compound; symmetry; system; theory; remark; result
Sr3MoO6; R-3; -; r2SCAN meta-GGA; -; "Fröhlich coupling constant α for electrons 3.69; electron polaron binding energy Ep 271 meV; mean polar LO phonon energy 70 meV"
disilicon dinitride oxide; Cmc21; free carriers (electrons); PBEsol on HSE06 bands; -; "a-axis conductivity mass at 300 K 0.44 m₀; conductivity effective mass along b at 300 K 0.50 m₀; conductivity effective mass m*σ along c (T = 300 K) 0.47 m₀"
wurtzite-derived Mg2PN3; -; vanadium atom occupying a magnesium lattice site; r²SCAN with HSE06 band edges; -; "no. of unpaired electrons for defect charge +3 0.00; no. of unpaired electrons for defect charge +2 1; no. of unpaired electrons for defect charge +1 2; no. of unpaired electrons for defect charge 0 3; no. of unpaired electrons for defect charge -1 4"
Cu2Al3; P-3m1; germanium atom occupying a copper lattice site, 1 out of 12; WC; doubtful: it includes the strain energy of another functional's geometry; substitution energy 1.68 eV
Ti3TaN; Pm-3m; (111) face, Ti3Ta-terminated, with N beneath; r2SCAN meta-GGA; -; workfunction 4.69 eV
YNiGe2; Cmcm; (131) face, Ni-terminated, with Ge beneath; r2SCAN meta-GGA; -; surface energy σ 1.07 J m⁻²
In(NO3)3; Cc; Sn on In's site; r²SCAN with HSE06 band edges; -; "zero-phonon line energy E_ZPL for capture of a hole by the defect with charge -1 2.71 eV; reorganisation energy λ for hole capture by a centre of charge -1 1.41 eV; mean energy of the phonons coupled to hole capture by a centre of charge -1 54 meV; classical barrier ΔEb for non-radiative hole capture in the -1 charge state 0.30 eV; peak emission energy Eem for hole capture at charge -1 (if radiative) 1.30 eV; spectral width of the emission at T = 300 K (h⁺ capture, initial q = -1) 0.74 eV"
Sr2Ru5Ga9; I4/mmm; -; r2SCAN meta-GGA; -; E_f -0.39 eV atom⁻¹